Simulation summary

Compound & Space group & System & Method & Remark & Result \\
\hline
BaCu2BiSb & Pmmn & - & PET-OMat-S (machine-learned potential) & - & B0 52 GPa \\
In₂AlPAs₂ & No. 156 & - & DFT (r2SCAN) & - & unit-cell edge length a 4.167 Å; cell length c 10.22 Å; density 4.723 g/cm3; ⟨dNN⟩ 2.511 Å \\
Sn₂Zn₂TeSSe₂ & No. 156 & m/n superlattice, m = 1, n = 1 & DFT (r2SCAN) & doubtful: the gap is so narrow that the bands may be crossed or inverted & calculated band gap 0.03 eV \\
SnH₆S₂Cl₆ & No. 150 & (0001) surface plane & r²SCAN+rVV10 & - & specific surface energy 0.10 J m⁻² \\
TaNiCo4 & F-43m & - & PBEsol+DMFT & - & maximum long-time d-shell magnetic moment in the paramagnetic phase 0.451 μ_B; largest instantaneous d-shell moment m_inst 1.492 μ_B; mass enhancement m*/m 1.774 \\
crystalline Ta₃ZrN₄ on an a-Al₂O₃ substrate, interfacial oxygen 4.5 nm⁻² & - & - & r²SCAN with HSE06 band edges & a learned potential made the glass; doubtful & p-type SBH 3.77 eV \\
KNa₂ & No. 194 & Na_K⁰ defect, 36-site supercell & BLYP & - & DOS near EF (about ±0.4 eV) 0.538 states/eV per atom \\
orthorhombic ZnSiN2 & Pna21 & - & DFT (r2SCAN) & - & highest principal lattice thermal conductivity (LTC) at 300 K from an r2SCAN phonon BTE calculation 60.26 W/(m·K); r2SCAN gain in phonon thermal conductivity at 300 K with all elements monoisotopic 3.4 % \\